r2SCAN predicts that Cd substituting for Ag in AgIBr2 (space group C2/m) (1 in 8) has a theoretical widest gap near the Fermi level of 0.384 eV and a theoretical gap between filled and empty levels of 0.000 eV.
r2SCAN predicts that calcium palladium gallium silicide (CaPd2GaSi) (space group P4/nmm, tetragonal) has a reflectance (450 nm) of 60 %, a reflectance (550 nm) of 70 %, a reflectance (633 nm) of 75 % and a reflectance (650 nm) of 75 %.
HSE06 predicts that potassium sodium gallium bromide (K3Na2GaBr6) (space group C2/m, monoclinic) has a theoretical band gap of 4.25 eV.
r2SCAN predicts that SrCaLa2Pt intermetallic (space group P4/mmm, tetragonal) has a density of 5.073 g/cm³, a mean distance to the nearest neighbour of 3.132 Å, a lattice constant a of 5.747 Å, a lattice constant c of 5.952 Å and a mean distance from the Pt site to its 6 nearest neighbours of 2.908 Å.
r2SCAN gives Gd2OSeF2 (space group P63/m) (at 300 K) a lattice thermal conductivity of 3.3 W/(m K), an isotopically pure lattice thermal conductivity of 3.4 W/(m K), a lattice thermal conductivity in 100 nm grains of 2.4 W/(m K), a lattice thermal diffusivity of 1.5 mm²/s, an isochoric heat capacity of 2.21 MJ/(m³ K) and a heat capacity weighted anharmonic linewidth percent of frequency of 1.9.
r2SCAN+rVV10 predicts that bismuth scandium iridium oxide (BiScIrO6) (space group P-6c2, hexagonal) has a volume of 13.2 Å³ per atom.
r2SCAN gives calcium copper oxide (Ca2Cu2O5) (space group Pna21, orthorhombic) an energy above hull of 14 meV/atom, a cohesive energy of 4.78 eV/atom and a density of 4.12 g/cm³.
HSE06 + spin-orbit coupling predicts that conduction-band electrons in trirutile LiNbWO6 has a Seebeck coefficient at 300 K (doping 1e+18 per cm³) of -729 μV/K, a Seebeck coefficient at 300 K (doping 1e+19 per cm³) of -531 μV/K, a Seebeck coefficient at 300 K (doping 1e+20 per cm³) of -338 μV/K and a Seebeck coefficient at 300 K (doping 1e+21 per cm³) of -164 μV/K.
r2SCAN+rVV10 gives rubidium sodium protactinium telluride (Rb4NaPa3Te8) (space group R-3m, rhombohedral) an energy of formation of -1.20 eV per atom.
r2SCAN+U gives MoO2 (space group Fm-3m) a bulk modulus of 289 GPa.
HSE06 gives Rh2CdAu3Zn6 intermetallic (space group I4mm, tetragonal) a density of states within about 0.4 eV of the Fermi level of 0.207 states/eV per atom and an energy of mixing from RhAu2Zn3 and RhCd2Zn3 in the P4/mmm structure of -12.05 meV/atom.
vdW-DF3-opt2 predicts that hafnium telluride (Hf3Te2) (space group I4/mmm, tetragonal) has a barrier to sliding of 8.69 meV/Å² and a barrier to sliding, at the harder gap if there are two of 8.69 meV/Å².